Computed values

We ran r²SCAN with HSE06 band edges on interstitial H in Ba4Zr3O10 (I4/mmm) (in the growth that favours it most) and found that its energy of formation for net charge +1 with the electron chemical potential at the VBM is -1.73 eV and its energy of formation for net charge -1 with the electron chemical potential at the VBM is 4.81 eV.